In₀.₁₈₇₅Al₀.₃₇₅Ga₀.₄₃₇₅As₀.₅P₀.₅/In₀.₂₅Ga₀.₇₅As₀.₈₁₂₅P₀.₁₈₇₅ interface, strained to GaAs (001) / HSE06+SOC / barrier height for electrons going from In₀.₁₈₇₅Al₀.₃₇₅Ga₀.₄₃₇₅As₀.₅P₀.₅ to In₀.₂₅Ga₀.₇₅As₀.₈₁₂₅P₀.₁₈₇₅: -0.421 eV / barrier height for holes going from In₀.₁₈₇₅Al₀.₃₇₅Ga₀.₄₃₇₅As₀.₅P₀.₅ to In₀.₂₅Ga₀.₇₅As₀.₈₁₂₅P₀.₁₈₇₅: -0.411 eV / theoretical energy gap of In₀.₁₈₇₅Al₀.₃₇₅Ga₀.₄₃₇₅As₀.₅P₀.₅: 2.00 eV / theoretical energy gap of In₀.₂₅Ga₀.₇₅As₀.₈₁₂₅P₀.₁₈₇₅: 1.17 eV
LaCuW2O8 in P-1 / r2SCAN+SOC (remark: The undoped crystal's own electrons and holes change the coefficient by 10 μV/K or more up to 10¹⁸ per cm³ at 900 K, and the second set's often at heavier doping and lower temperature too. Those values hang on the gap, and on giving electrons and holes the same relaxation time. r2SCAN usually makes a gap too narrow. HSE06 gives these bands a gap of 2.63 eV) / intrinsic carrier concentration n_i at T = 900 K: 5.6e+16 per cm³
sodium chromium disulfide (NaCrS₂) in P-3m1 / r²SCAN / formation energy: -1.28 eV atom⁻¹
TiNa₂OS₂ in P2₁/c / HSE06 / theoretical smallest valence-to-conduction band separation at the same k-point: 3.65 eV / theoretical E_g (with SOC): 3.65 eV
ML PtS₂ on a Hf(0001) electrode / r2SCAN+rVV10 with HSE06 band edges (remark: the sheet didn't stay whole; this method failed a lab check: a barrier's change between two contacts, against spectra) / n-SBH: 1.90 eV / p-SBH: 0.755 eV
Pa₂ZnAl₃ intermetallic in P6₃/mmc / r²SCAN / real part of the dielectric function at 633 nm: -8.6 / ε_2 at 633 nm: 21
CaNi₂Sb (calcium nickel antimonide) in R-3m / r²SCAN / real part of the dielectric function at 633 nm: 0.61 / ε_2 at 633 nm: 10
Cd₂GeON₂ in Cc / r²SCAN / average volume per atom: 14.2 Å³ per atom
ordered Cd₁.₅Zn₀.₅Nb₂O₇ in C2 / PBEsol / ρ_calc: 5.99 g/cm^3 / E_compound − E_competing phases: 59 meV per atom
Mg₆NiPtPd₄ intermetallic in I4/mmm, uniaxial [001] strain of -1.6% / HSE06 / average volume per atom: 15.4 Å³ per atom
Sr₃ZnAl₄O₁₀ (strontium zinc aluminum oxide) in Pca2₁ / r²SCAN / density-of-states mass of conduction electrons: 0.43 m_0 / CB effective density of states at room temperature: 7.1e+18 per cm³ / gap to the next-higher conduction band: 0.51 eV / m_h: 10 m_0 / effective hole mass for density of states calculations: 11 m_0 / 300 K effective density of valence-band states N_V: 9.3e+20 per cm³
Ge₂SiS₄ in P2₁/c / r2SCAN and r2SCAN+rVV10 / static ε_r: 11.7
ordered VSi₀.₇₅Ge₀.₂₅ in R3 / SCAN (remark: doubtful: it includes the strain energy of another functional's geometry) / formation energy: -0.40 eV atom⁻¹
K2AuPO4 in P21/m, at 300 K / r²SCAN / constant-volume volumetric heat capacity ρc_v: 1.85 MJ/(m³ K)
NpO2(SO4) in P21/c / r²SCAN / energy above the convex hull: 0.0 meV per atom / atomization energy per atom: 5.27 eV atom⁻¹ / ρ_calc: 4.92 g/cm^3 / ΔE_f with SOC: -2.236 eV atom⁻¹
FeCo₅Al₄ intermetallic in P4/mmm, (103) face / r²SCAN / specific surface energy: 2.61 J/m2